Simulation summary

Within r2SCAN+D4, AsOF3 (R3m) is found to have a net magnetic moment of 0.00 μB/formula unit.

Within r²SCAN, PaNTe (P4/nmm) is found to have a net magnetic moment of 0.00 μB/formula unit.